cubic potassium fluorogermanate
functional: r²SCAN
density: 3.267 g/cm³
mean distance to the nearest neighbour: 2.048 Å
lattice constant a: 8.135 Å
mean distance from the F site to its first shell of neighbours: 1.809 Å
experiment: density = 3.01 g/cm³ (cubic), a = 8.357 Å (cubic)

monoclinic GeTaO<sub>4</sub> (P2<sub>1</sub>/m, monoclinic)
functional: r²SCAN
density: 7.06 g/cm³
energy above competing phases: 80 meV/atom
cohesive energy: 6.27 eV/atom

orthorhombic LaMnSi<sub>2</sub> (Cmcm, orthorhombic)
functional: GGA-PBEsol
density: 5.78 g/cm³
energy above competing phases: 32 meV/atom
states at Fermi level: 0.40 per eV per atom

Ca2Co3Cu (R-3m)
functional: r²SCAN
density: 5.534 g/cm³
mean distance to the nearest neighbour: 2.671 Å
lattice constant a: 4.991 Å
lattice constant c: 13.38 Å
mean distance from the Cu site to its 12 nearest neighbours: 2.799 Å

hexagonal MgCr<sub>2</sub>ZrTe<sub>5</sub> (P6<sub>3</sub>mc, hexagonal)
functional: r2SCAN+rVV10
density: 6.10 g/cm³
energy above competing phases: 85 meV/atom
cohesive energy: 3.76 eV/atom
states at Fermi level: 0.48 per eV per atom

triclinic Nb<sub>4</sub>VO<sub>12</sub> (P1, triclinic)
functional: r2SCAN+U
density: 4.75 g/cm³
energy above competing phases: 49 meV/atom

beta-tungsten monoboride
functional: r²SCAN
density: 15.62 g/cm³
cohesive energy: 7.44 eV/atom
states at Fermi level: 0.381 per eV per atom
experiment: density = 16 g/cm³ (β); WB (tetragonal, I41/amd): cohesive energy = 7.73 eV per atom (atomization energy from thermochemical data at 298 K)

amorphous germanium-silicon-tellurium-sulfur (20 at.% Ge, 12 at.% Si, 30 at.% Te and 38 at.% S)
functional: r2SCAN+rVV10
remark: a learned potential made the glass
density: 3.765 g/cm³
Young's modulus: 19.1 GPa
mean coordination: 2.64
mean bond length: 2.380 Å
formation energy: -0.265 eV/atom

tetragonal Ag<sub>8</sub>Se (I4/mmm, tetragonal)
functional: HSE06
density: 9.59 g/cm³
energy above competing phases: 47 meV/atom

amorphous Si28Ge19Se40S13
functional: r2SCAN+rVV10
remark: a learned potential made the glass
density: 3.492 g/cm³
Young's modulus: 26.876 GPa
mean coordination: 2.930
mean bond length: 2.336 Å
formation energy: -0.280 eV/atom

a-Hf<sub>23.5</sub>Al<sub>17.7</sub>O<sub>29.4</sub>N<sub>29.4</sub>
functional: r2SCAN+rVV10
remark: a learned potential made the glass
density: 7.48 g/cm³

amorphous antimony-selenium (23 at.% Sb and 77 at.% Se)
functional: a learned potential
remark: the network and its density may be an artifact of the potential
density: 4.877 g/cm³
number density: 33.073 atoms/nm³

trigonal ZrSiCSn (P3m1, trigonal)
functional: r²SCAN
density: 5.419 g/cm³
mean distance to the nearest neighbour: 2.139 Å
lattice constant a: 3.355 Å
lattice constant c: 7.859 Å
mean distance from the Zr site to its 4 nearest neighbours: 2.882 Å

LiNbO3-type zinc metastannate
functional: r²SCAN
density: 6.84 g/cm³
energy above competing phases: 32 meV/atom
cohesive energy: 4.36 eV/atom

orthorhombic Sc<sub>4</sub>Pd<sub>3</sub>AuAg<sub>4</sub> (Imm2, orthorhombic)
functional: r²SCAN
density: 8.744 g/cm³
mean distance to the nearest neighbour: 2.816 Å
lattice constant a: 4.911 Å
lattice constant b: 9.825 Å
lattice constant c: 8.875 Å
mean distance from Au to its 10 nearest neighbours: 2.891 Å

CoAlO3 (R3c), no spin
functional: r2SCAN+U
density: 5.22 g/cm³

triclinic Y<sub>2</sub>TaS<sub>5</sub> (P-1, triclinic)
functional: r2SCAN+rVV10
density: 4.61 g/cm³
energy above competing phases: 51 meV/atom
cohesive energy: 5.97 eV/atom

monoclinic V<sub>3</sub>(PO<sub>4</sub>)<sub>2</sub> (vanadium(II) phosphate) (P2<sub>1</sub>/c, monoclinic)
functional: r²SCAN
density: 3.81 g/cm³
energy above competing phases: 78 meV/atom
cohesive energy: 5.75 eV/atom

Cd6Si5Sb12 (I-43m)
functional: r²SCAN
density: 4.87 g/cm³
cohesive energy: 2.55 eV/atom
states at Fermi level: 0.04 per eV per atom

tetragonal Sc<sub>11</sub>Ge<sub>10</sub> (I4/mmm, tetragonal)
functional: r²SCAN
density: 5.02 g/cm³
energy above competing phases: 17 meV/atom
cohesive energy: 4.85 eV/atom
states at Fermi level: 0.51 per eV per atom

cubic Y<sub>12</sub>Ni<sub>6</sub>Zn (Im-3, cubic)
functional: r²SCAN
density: 5.44 g/cm³
energy above competing phases: 16 meV/atom
cohesive energy: 4.42 eV/atom
states at Fermi level: 1.02 per eV per atom

orthorhombic La<sub>8</sub>TiIr<sub>24</sub>Ga<sub>15</sub> (Cmm2, orthorhombic)
functional: r²SCAN
density: 13.32 g/cm³
energy above competing phases: 13 meV/atom
cohesive energy: 5.96 eV/atom
states at Fermi level: 0.56 per eV per atom

zirconium-silicon metallic glass (61 at.% Zr and 39 at.% Si)
functional: r²SCAN
remark: a learned potential made the glass
density: 5.673 g/cm³
mean coordination: 11.723
mean bond length: 3.022 Å
formation energy: -0.615 eV/atom

trigonal MgYCuAsP (P3m1, trigonal), 2/2 superlattice
functional: r²SCAN
density: 4.770 g/cm³
mean distance to the nearest neighbour: 2.563 Å
lattice constant a: 4.090 Å
lattice constant c: 13.59 Å
mean distance from P to its 7 nearest neighbours: 2.661 Å
mean distance from As to its 7 nearest neighbours: 2.718 Å